First-principles data

## triclinic Tl4(I2)(IO3)2I2 (P-1)
r²SCAN+rVV10 results
unit-cell volume (16 atoms): 416.8 Å³

## orthorhombic vanadium(II) iodide (Pnma)
PBE+D3 results
unit-cell volume: 355.7 Å³
number of formula units Z: 4
volume per atom: 29.64 Å³